We ran DFT-HSE06 on Gd on Sr's site in Sr2P6O17 (space group P21) (site 2a at 0.19 0 0.38) (remark: 4f levels left out) and found that its (1+/1−) thermodynamic transition level above the valence band edge is 5.00 eV and its (1+/1−) thermodynamic transition level below the conduction band edge is 2.48 eV.

We ran r2SCAN with HSE06 band edges on the point defect Ti_Al in MgAl2TiO6 (space group R3, rhombohedral) (3a (0, 0, 0.21)) and found that its (1+/0) thermodynamic transition level above the valence band edge is 4.14 eV, its (1+/0) thermodynamic transition level below the conduction band edge is 1.10 eV, its (0/1−) thermodynamic transition level above the valence band edge is 4.49 eV and its (0/1−) thermodynamic transition level below the conduction band edge is 0.75 eV.

When F on S's site in 1T-PtS2 (space group P-3m1) is calculated with r2SCAN+rVV10 with HSE06 band edges, the (1+/0) thermodynamic transition level above the valence band edge is 0.46 eV and the (1+/0) thermodynamic transition level below the conduction band edge is 0.76 eV.

We ran r2SCAN with HSE06 band edges on the point defect Al_Si in grossular (Ca3Al2Si3O12) (remark: further charges may be stable) and found that its (0/1−) thermodynamic transition level above the valence band edge is 1.74 eV and its (0/1−) thermodynamic transition level below the conduction band edge is 5.32 eV.